When PrMn2Si2 (I4/mmm) is calculated with r²SCAN (remark: 4f levels left out), the computed band gap is 0.00 eV.

When the Ca-Pd-Ga compound Ca2Pd2Ga (Immm) is calculated with r²SCAN, the computed band gap is 0.00 eV.

We ran HSE on Rb2BiTeO6 (R-3m) and found that its computed band gap is 0.00 eV.

When TlCu3Se2 (C2/m) is calculated with r²SCAN, the computed band gap is 0.28 eV.

We ran HSE on CsSrI3 (cesium strontium iodide) (Cmcm) and found that its computed band gap is 4.77 eV.

Experimentally, unstrained NbCo2 (MgCu2 type, Fd-3m) has a band gap of 0 eV (a metal, no gap). When the Nb-Co compound NbCo2 (P6_3/mmc) (ε_biax = +0.8% in the (0001) plane) is calculated with PBEsol+DMFT, the computed band gap is 0.00 eV.

When Ti3Mo2Ni (P4/mmm) is calculated with PBEsol+SOC, the computed band gap is 0.00 eV.

We ran HSE on ZrTe2Br2 (C2/m) and found that its computed band gap is 0.73 eV.

We ran HSE on ReSbO6 (P21/m) and found that its computed band gap is 2.95 eV.

When AgP2 (P21/c) (+2% biaxial strain in the (100) plane) is calculated with evGW0@r2SCAN, the computed band gap is 1.26 eV.

In experiments on RuGa2 (Fddd) at ambient pressure, the band gap is 0.42 eV (thermal gap). When the Ru-Ga compound RuGa2 (Fddd) (at p = 4.5 GPa) is calculated with v2-sregTM, the computed band gap is 0.21 eV.

We ran r2SCAN+rVV10 on ordered TlI0.5Br0.5 (P4/mmm) and found that its computed band gap is 1.92 eV.

Experimentally, unstrained AlAs (F-43m) has a band gap of 2.17 eV (300 K). When zinc-blende AlAs (F-43m) (-2% biaxial strain in the (111) plane) is calculated with HSE, the computed band gap is 2.05 eV.

We ran GGA-PBEsol on the hafnium cobalt nickel silicide Hf3Co2Ni2Si5 (Pmm2) and found that its computed band gap is 0.00 eV.

We ran HSE on PtSnTe (Pca21) and found that its computed band gap is 0.17 eV.

When C15H12MoN2O6 (P-1) is calculated with HSE, the computed band gap is 1.87 eV.